Crystal; Space group; Theory; Remark; Result
Nb2WAl12; Cm; PET-OMat-S (machine-learned potential); -; "conventional cell volume (Z = 2) 502.8 Å³; volume per atom 16.76 Å³"
SnSi2C3; Cmc2_1; SevenNet-l3i5 (machine-learned potential); -; "cell volume V 290.7 Å³; number of atoms in the cell 24; volume per atom 12.11 Å³"
InAlNAs; P3m1; DFT (PBE); -; "volume of the unit cell 77.58 Å³; number of formula units Z 1"
K3Mn2ZnF9; P4/mmm; PBE+U; -; "unit cell volume 225.8 Å³; number of atoms in the cell 15"
ulexite (NaCaB5O6(OH)6·5H2O); -; revTPSS; -; cell volume (80 atoms) 697.6 Å³
Ga4Se3S; Cm; r²SCAN+D3(BJ); -; "unit cell volume 379.4 Å³; number of formula units Z 2"
Na3Tl3MnCl8; R-3m; r²SCAN+U+rVV10; -; "volume of the conventional unit cell (hexagonal axes) 1225 Å³; number of atoms in the cell 45; volume per atom 27.23 Å³"
Li2CaCeF8; I-4; r²SCAN+rVV10; -; volume of the unit cell (Z = 2) 290.4 Å³
SrFeRhP2; I-4m2; vdW-DF3-opt2; -; "cell volume V 173.1 Å³; number of atoms in the cell 10"
Ag3Ga; P-6m2; rSCAN; -; "unit cell volume 68.01 Å³; number of atoms in the cell 4; volume per atom 17.00 Å³"
2H-Si; -; DFT (PBE); -; "volume of the conventional unit cell 81.67 Å³; number of atoms in the cell 4"
Bi2S2Te; C2/m; optB86b-vdW; -; conventional cell volume (Z = 2) 287.8 Å³
Ca2ScFe3O8; Cm; MACE-MPA-0 (machine-learned potential); -; unit-cell volume (28 atoms) 320.5 Å³
half-Heusler LiMgSb; -; r²SCANh; -; "volume of the conventional unit cell 287.6 Å³; number of formula units Z 4; volume per atom 23.97 Å³"
barite-type TlO4Cl; -; r²SCAN+rVV10; -; cell volume (24 atoms) 381.8 Å³
Fe2VS4; C2; r²SCAN+rVV10; -; "unit cell volume 450.2 Å³; number of formula units Z 4; volume per atom 16.08 Å³"
fluorite HfH2; Fm-3m; DFT (PBEsol); -; "unit cell volume 102.0 Å³; number of atoms in the cell 12"
MgCd3Zn2Se6; Cm; r2SCAN meta-GGA; -; "cell volume 632.0 Å³; number of atoms in the cell 24"
ScAu2NiO4; P-3m1; MACE-MPA-0 (machine-learned potential); not the ground state; cell volume V (Z = 1) 105.6 Å³
Na2NpTiO6; P4mm; r2SCAN meta-GGA; -; conventional cell volume (Z = 1) 131.7 Å³
Ca3P2; C2/m; r²SCAN+rVV10; -; unit-cell volume (30 atoms) 807.0 Å³
Co5PtAl6; Cmmm; PET-OMat-S (machine-learned potential); -; "volume of the unit cell (24 atoms) 292.0 Å³; volume per atom 12.17 Å³"
PbSiTeO6; P312; r2SCAN meta-GGA; -; unit cell volume (Z = 1) 117.7 Å³
Pt2Ge; P6_3/mmc; DFT (PBE); -; unit cell volume (Z = 2) 95.98 Å³
CdSn2ZnO4; P4mm; PBE+D3(BJ); -; "unit cell volume 135.9 Å³; number of formula units Z 1"
ordered Cd0.75Zn0.25; Pm-3m; DFT (PBE); -; conventional cell volume (4 atoms) 84.12 Å³
MnSeS; C2/m; r²SCAN+rVV10; -; unit cell volume (12 atoms) 242.9 Å³
Sc2Ge2Se5; P-3m1; PBE+rVV10L; -; "cell volume V 213.5 Å³; number of atoms in the cell 9; volume per atom 23.72 Å³"
In2GaPAs2; Imm2; DFT (PBEsol); -; "cell volume 303.4 Å³; number of formula units Z 2; volume per atom 25.29 Å³"
Li2MgSnTe4; P2/m; PET-OMat-S (machine-learned potential); -; "conventional cell volume 215.1 Å³; number of atoms in the cell 8"
Lu4RuAuAg2; R-3m; PET-OMAD-S (machine-learned potential); -; "unit cell volume (hexagonal axes) 490.8 Å³; number of atoms in the cell 24"
W2MoO9; Cmmm; PET-MAD-S 1.6 (machine-learned potential); -; "conventional cell volume (Z = 2) 357.5 Å³; volume per atom 14.90 Å³"